DFT results

1. Ru2HfGa [Fm-3m]: r2SCAN E_above_hull 17 meV atom⁻¹, cohesive energy Ec 6.09 eV atom⁻¹, electronic density of states at the Fermi level N(EF) 0.88 per eV per atom, unrenormalized Sommerfeld coefficient γ0 8.32 mJ/(mol K²), ρ 12.34 g/cm^3, formation energy per atom including spin-orbit coupling -0.646 eV atom⁻¹
2. NbPt4Zn3 [P4/mmm]: r2SCAN E_above_hull 10 meV atom⁻¹, cohesive energy Ec 4.85 eV atom⁻¹, electronic density of states at the Fermi level N(EF) 0.29 per eV per atom, unrenormalized Sommerfeld coefficient γ0 5.52 mJ/(mol K²), ρ 15.13 g/cm^3, formation energy per atom including spin-orbit coupling -0.633 eV atom⁻¹
3. Tl3BiTe [P2_1/m]: r2SCAN+rVV10 E_above_hull 33 meV atom⁻¹, cohesive energy Ec 2.60 eV atom⁻¹, electronic density of states at the Fermi level N(EF) 0.06 per eV per atom, unrenormalized Sommerfeld coefficient γ0 0.70 mJ/(mol K²), ρ 9.31 g/cm^3, formation energy per atom including spin-orbit coupling -0.148 eV atom⁻¹
4. Sc6Ni2Ru [Immm]: r2SCAN E_above_hull 20 meV atom⁻¹, cohesive energy Ec 4.79 eV atom⁻¹, electronic density of states at the Fermi level N(EF) 0.78 per eV per atom, unrenormalized Sommerfeld coefficient γ0 16.56 mJ/(mol K²), ρ 4.77 g/cm^3